crystal	symmetry	case	theory	result
Nb2Sn	I4/mmm	-	r2SCAN meta-GGA	flat-surface solar absorptance 45 %; localised surface plasmon Q factor (−ε1/ε2) for 633 nm light 0.00; R(633 nm) 54 %; light transmittance τv of a layer of thickness 10 nm under daylight illumination 19 %; absolute reflectance anisotropy between polarizations at 633 nm 1 points; ratio of the second-largest to the largest principal plasma energy 0.88
Co3ZnGe2	P6/mmm	-	r2SCAN meta-GGA	enthalpy of formation -0.03 eV/atom
D022 TiAl3	-	[001] axis strained by +1.6%, remaining dimensions unchanged	PET-MAD-S 1.6 (machine-learned potential)	lowest zone-centre optic mode frequency (negative when imaginary) 196.3 cm⁻¹
LaMoO4Cl	Pc	start: HSE06	G0W0 from HSE06	minimum direct energy gap Eg from HSE06-based G₀W₀ 5.67 eV; difference between the lowest direct and fundamental band gaps (E_dir − Eg) from G₀W₀ on top of HSE06 0.00 eV